Computed values

With r2SCAN+rVV10, we obtain for ZrSeS (P21/m) (at 600 K) a frequency at 50% cumulative lattice thermal conductivity for 100 nm grains of 60 cm⁻¹ and a frequency at 90% cumulative lattice thermal conductivity for 100 nm grains of 131 cm⁻¹.